We ran r²SCAN on La2IrGa12 in P4/nbm and found that its intraband plasma frequency is 3.28 eV, its r.m.s. Fermi speed is 6.34 ×10⁵ m/s, its ρ_0 × λ is 31.1 ×10⁻¹⁶ Ω m², its plasma frequency along the direction where it is lowest is 2.10 eV, its largest principal plasma frequency is 3.74 eV and its electrical resistivity times electron mean free path (ρ·λ) for transport along the best axis is 24.5 ×10⁻¹⁶ Ω m².

When Al5InCa5 in P-6m2 is calculated with r²SCAN (remark: metallic, and in good metals electrons carry most of the heat), the Pugh ratio (K/G) is 1.70, the P-wave velocity V_P is 5.43 km/s, the v_t is 3.12 km/s, the Debye velocity is 3.46 km/s, the Θ_D is 350 K and the κ_ph,min is 0.75 W/m·K.

When melt-quenched amorphous silicon oxynitride (SiO1.556N0.296) is calculated with r2SCAN+rVV10 (remark: a learned potential made the glass; the cells have voids), the k_min(300 K) in the Cahill-Pohl model is 1.2 W/m·K, the κ_min (Cahill-Pohl, high-T limit) is 1.4 W/m·K, the longitudinal sound velocity is 6.77 km/s and the shear wave speed is 4.01 km/s.

When V3Tl2NaF12 in R-3m is calculated with r2SCAN+U, the T_Curie is 12 K, the mean-field estimate of the ordering temperature is 30 K, the Weiss constant θ is 30 K and the spin wave (SW) bandwidth W_SW is 12 meV.

We ran PBEsol on AuLiRb2H6 in I4/mmm (+1% uniaxial strain parallel to [100]) (remark: doubtful) and found that its hole conductivity effective mass (directional harmonic mean) is 0.766 m0.

We ran SevenNet-0 (machine-learned potential) on Ga2S2Te in I41md (-2% biaxial strain in the (110) plane) and found that its total energy per atom referenced to zero strain is 2.333 meV/atom and its average in-plane stress (σ_xx + σ_yy)/2 (tensile > 0) is -0.707 GPa.

We ran r2SCAN+rVV10 on WSn3O6 in C2/c and found that its electron effective mass is 1.60 m0.

When NiPbBaF6 in P3 is calculated with r2SCAN+U, the density-of-states mass of conduction electrons is 6.0 m0, the N_c at 300 K is 3.7e+20 cm^-3, the energy offset of the next same-spin conduction band is 0.10 eV, the energy distance to the bottom of the conduction band of opposite spin is 0.30 eV, the hole mass is 9.3 m0 and the density-of-states mass m_d* for holes is 8.2 m0.

When La5KC2Cl10 in P2_1/c is calculated with r2SCAN+rVV10, the 3p-projected electron count per K site in the occupied bands is 6.0, the occupied K 3p band centre relative to the VBM is -14.25 eV, the 5d-projected electron count per La site in the occupied bands is 1.6, the 4f-projected electron count per La site in the occupied bands is 0.2, the occupied La 4f band centre relative to the VBM is -2.47 eV and the 2p-projected electron count per C site in the occupied bands is 3.1.

We ran derived from AMSET without the carriers' screening of phonons (r2SCAN's bands fitted to HSE06's, with spin-orbit coupling), and from the phonons' Boltzmann equation (r2SCAN) on MgB4 in Pnma and found that its dimensionless figure of merit at 600 K, optimized over hole concentration, with the phonon thermal conductivity scaled from 300 K is 0.067.

We ran HSE06 on a Mo2Ti3WC6(100) slab in C2/m (slab thickness = 13.7 Å) and found that its computed band-gap energy is 0.0 eV.

We ran r²SCAN on a pair of B_Cr and Cr_B antisite defects in CuAl2-type Cr2B (charge: 0) and found that its energy cost of swapping two nearby atoms is 3.78 eV.